Computed values

DFT (r2SCAN) predicts that LaNdRh$_{4}$Pt$_{6}$ in Immm, No. 71 has an E$_{form}$ of -0.63 eV/atom.
r²SCANh gives LiReO$_{4}$ in P6$_{3}$mc, No. 186 an E$_{form}$ of -1.94 eV/atom. Experimentally, LiReO4 (phase not stated) has a formation enthalpy of -1060.4 kJ/mol (298.15 K).
DFT (r2SCAN) gives Ba$_{8}$CuAg$_{2}$ in C2/m, No. 12 an E$_{form}$ of -0.03 eV/atom.
DFT (r2SCAN) gives a random alloy of Bi$_{0.5}$Gd$_{0.5}$VO$_{4}$ in I4$_{1}$/amd, No. 141 an E$_{form}$ of -2.68 eV/atom.